Calculated properties

Calculations on CaCuMg30O32 (P4/mmm) with DFT (r2SCAN) yield an energy of formation of -2.89 eV/atom.

With DFT (r2SCAN), we obtain for ScB3O6 (C2) a density of 2.51 g/cm³, an energy above competing phases of 42 meV/atom and a cohesive energy of 6.84 eV/atom.

Calculations on K2Ni12As7 (P-6) with DFT (r2SCAN) yield an interband ε2 (0.5 eV) of 83, an interband ε2 (0.75 eV) of 48, an interband ε2 (1 eV) of 39, an interband ε2 (1.25 eV) of 28, an interband ε2 (1.5 eV) of 23 and an interband ε2 (2 eV) of 17.

With hybrid DFT (HSE06), we obtain for RbGe3NbO9 (P-6c2) a calculated band gap of 5.13 eV.

With DFT-PBEsol, we obtain for μ-Nb6Co7 (R-3m) a volume of 13.2 Å³/atom.

With DFT (r2SCAN), we obtain for CsAgTiF6 (P312) a volume of 20.6 Å³/atom.

Calculations on the point defect Vac_Sb in KSb (P2_1/c) (site 4e at 0.32 0.6 0.29) with r²SCAN+rVV10 with HSE06 band edges (remark: further charges may be stable) yield a zero phonon line (hole capture at charge -1) of 0.74 eV, a relaxation energy (hole capture at charge -1) of 0.19 eV, a mean phonon energy (hole capture at charge -1) of 11 meV, a lower bound on the Huang Rhys factor (hole capture at charge -1) of 17.8, a classical barrier to nonradiative capture (hole capture at charge -1) of 0.39 eV and an emission peak if radiative (hole capture at charge -1) of 0.55 eV.

With r²SCAN with HSE06 band edges, we obtain for the point defect Pm_Ba in gurimite (Ba3V2O8) (site 6c at 0 0 0.21) a unpaired electrons outside 4f shells (charge +1) of 0.00 and a unpaired electrons outside 4f shells (charge 0) of 1.

With DFT (r2SCAN), we obtain for V2O3(SO4)2 (P2_1/c) a gap slope with pressure of 22.2 meV/GPa, a calculated gap slope with log volume of -0.96 eV, a calculated least direct gap slope with log volume of -0.99 eV and a hydrostatic bulk modulus of 43.1 GPa.

With DFT (r2SCAN), we obtain for NbNi4Pt (F-43m) a bulk modulus of 249 GPa.

With DFT (r2SCAN), we obtain for SrCaY2S4 (P2/m) a states at the Fermi level of 0.34 per eV per atom.

Calculations on Cu2HgPbSe4 (Amm2) with DFT-PBEsol yield a volume of 25.1 Å³/atom.

Calculations on Cs2HoYSe4 (P2/m) with r²SCAN+rVV10 yield an energy of formation of -2.04 eV/atom.

With hybrid DFT (HSE06), we obtain for SrSnBi (Cm) a calculated band gap of 0.00 eV.

With DFT (r2SCAN), we obtain for Ca5Cu2Sn5 (Immm) a mean Bader charge (Ca) of 1.34 e, a mean Bader charge (Cu) of -0.50 e and a mean Bader charge (Sn) of -1.14 e.

Calculations on a (0 0 1) slab of LiPrP (P4/nmm) with RPBE yield an adsorption energy of O by RPBE of -2.36 eV.

Calculations on Na3AuTe2 (I4132) (+3.6% uniaxial strain along [111]) with hybrid DFT (HSE06) yield a calculated smallest direct gap of 2.879 eV, an energy relative to the unstrained cell of 2.712 meV/atom and a uniaxial stress, positive in tension of 0.798 GPa.

With PBEsol+D3(BJ), we obtain for SiF4 (I-43m) (at 6 GPa) a calculated smallest direct gap of 8.443 eV.

Calculations on LiYS2 (I41/amd) with DFT-PBEsol yield a mean electronic relative permittivity of 6.316, a long-wavelength refractive index (mean over directions) of 2.513 and a birefringence (extraordinary less ordinary index) of -0.057.

With DFT (r2SCAN), we obtain for CaY2Ge4O12 (Cmme) a field gradient Vzz (Ca) of 6.01 ×10²¹ V/m², a field gradient's asymmetry (Ca) of 0.32, a quadrupole coupling size (Ca) of 5.93 MHz, a highest NQR line (Ca) of 1.26 MHz, a field gradient Vzz (Ge) of -10.8 ×10²¹ V/m² and a field gradient's asymmetry (Ge) of 0.51.

Calculations on Zn2HfO4 (Cmmm) with DFT (LDA) yield a lowest optical phonon at the zone centre (negative if imaginary) of 69.83 cm⁻¹.

With DFT (r2SCAN), we obtain for AmN (Fm-3m) a unscreened plasma energy of free electrons of 3.63 eV, a sunlight absorbed by an opaque piece of 63 %, a daylight through a 10 nm film of 65 % and a mean interband ε2 from 800 to 2500 nm of 8.7.

Calculations on Nb5C2 (C2/c) with DFT (r2SCAN) yield a unscreened plasma energy of free electrons of 2.63 eV, a least unscreened plasma energy over polarisations of 2.39 eV, a lowest plasmon of 21.39 eV, a sunlight absorbed by an opaque piece of 42 %, a daylight through a 10 nm film of 21 % and a width of hyperbolic range of 0.00 eV.

With DFT (r2SCAN), we obtain for RbAgC2 (P4/mmm) a mean Bader charge (Rb) of 0.84 e, a mean Bader charge (Ag) of 0.27 e and a mean Bader charge (C) of -0.56 e.

Calculations on HfMnNiAl5 (I4mm) with DFT (r2SCAN) yield a Curie temperature of 509 K, a mean field temperature of 637 K, a Curie Weiss temperature of 637 K and a magnon bandwidth of 134 meV.

Calculations on KCuPuTeS2 (P2_1/m) with r²SCAN+rVV10 yield a band centre from the Fermi level (filled shells, S 3p) of -2.93 eV.

Calculations on BaPdAgGe2 (I-4m2) with DFT (r2SCAN) yield a states at the Fermi level per eV per atom of its element (Ba 5d) of 0.52, a states at the Fermi level per eV per atom of its element (Pd 4d) of 0.34, a states at the Fermi level per eV per atom of its element (Ag 4d) of 0.088, a states at the Fermi level per eV per atom of its element (Ge 4s) of 0.049 and a states at the Fermi level per eV per atom of its element (Ge 4p) of 0.57.

With r²SCAN+rVV10, we obtain for ZrW2 (100) on a NaMgAs (001) substrate (remark: this method failed a lab check: work of separation) a work of separation of 1.31 J/m².

Calculations on Rh2Si on GaP (110) with r²SCAN with HSE06 band edges (remark: this method failed a lab check: a barrier's change between two contacts on one III–V crystal; this method failed a lab check: a barrier's change between two nitrides or other such compounds on Si or Ge) yield an electron barrier of 1.17 eV and a hole barrier of 1.07 eV.

With DFT (r2SCAN), we obtain for Pd7Pt4Cu (P-3m1) a plasma frequency of 6.34 eV, a rms Fermi velocity of 3.88 ×10⁵ m/s, a resistivity times mean free path of 6.09 ×10⁻¹⁶ Ω m², a lowest plasma frequency of 4.83 eV, a highest plasma frequency of 6.98 eV and a resistivity times mean free path along best axis of 4.93 ×10⁻¹⁶ Ω m².

Calculations on a sheet of In2Ga2Se3Te (Pm) (2 layers) with vdW-DF (remark: doubtful) yield a surface ionization energy of 5.49 eV.

With DFT (r2SCAN), we obtain for Sr4ZrTi3O12 (Pmmm) (remark: has imaginary modes; without LO-TO splitting) a top optical phonon of 835 cm-1.